Calculated properties

TiW(111) [bcc (111)] deposited on CaMg2Sb2(0001)
functional: r²SCAN+rVV10
shortest nearest-neighbour distance across the interface: 2.76 Å
interfacial dipole shift: 0.510 eV

Ta2Se3(10-1) deposited on tetragonal BaTiO3(110)
functional: r²SCAN+rVV10
shortest nearest-neighbour distance across the interface: 2.13 Å
interfacial dipole shift: 0.66 eV

CoSi(111) deposited on hexagonal GaN(10-10)
functional: r²SCAN+rVV10
shortest nearest-neighbour distance across the interface: 1.72 Å
interfacial dipole shift: 0.173 eV

Fm-3m Rh(100) on Pm-3m KMnF3(100)
functional: r²SCAN+rVV10
shortest nearest-neighbour distance across the interface: 2.47 Å
interfacial dipole shift: 1.00 eV

P4/mmm MnGa(001) on Fm-3m CaF2(111)
functional: r²SCAN+rVV10
shortest nearest-neighbour distance across the interface: 2.18 Å

hexagonal Co(10-10) deposited on LiF(100)
functional: r²SCAN+rVV10
shortest nearest-neighbour distance across the interface: 2.37 Å
interfacial dipole shift: 1.32 eV

Ni3Sn4(100) deposited on ZnSiN2(120)
functional: r²SCAN+rVV10
shortest nearest-neighbour distance across the interface: 1.84 Å

Zr3AlN(010) deposited on Nb2O5(001)
functional: r²SCAN+rVV10
shortest nearest-neighbour distance across the interface: 2.01 Å
interfacial dipole shift: -1.47 eV

ZrS(001) deposited on Li2ZrF6(20-21)
functional: r²SCAN+rVV10
shortest nearest-neighbour distance across the interface: 2.31 Å
interfacial dipole shift: -0.22 eV

Fm-3m TiC(100) on P4/nmm LaCuOS(001)
functional: r²SCAN+rVV10
shortest nearest-neighbour distance across the interface: 1.92 Å

TiSi(210) deposited on ZnO(10-10)
functional: r²SCAN+rVV10
shortest nearest-neighbour distance across the interface: 1.77 Å
interfacial dipole shift: -0.05 eV

PrCd(100) deposited on SrTiN2(001)
functional: r²SCAN+rVV10
shortest nearest-neighbour distance across the interface: 2.48 Å
interfacial dipole shift: 1.74 eV

NaO(10-10) deposited on Cu2O(110)
functional: r²SCAN+rVV10
shortest nearest-neighbour distance across the interface: 1.85 Å

HfTe3(001) deposited on Sc2O3(110)
functional: r²SCAN+rVV10
shortest nearest-neighbour distance across the interface: 3.19 Å
interfacial dipole shift: -0.0692 eV

MoSi2(101) deposited on SrAu2O4(112)
functional: r²SCAN+rVV10
shortest nearest-neighbour distance across the interface: 1.66 Å
interfacial dipole shift: -0.14 eV

P-3m1 Sb2Te(0001) on R-3c Ga2O3(0001)
functional: r²SCAN+rVV10
shortest nearest-neighbour distance across the interface: 2.73 Å
interfacial dipole shift: -0.57 eV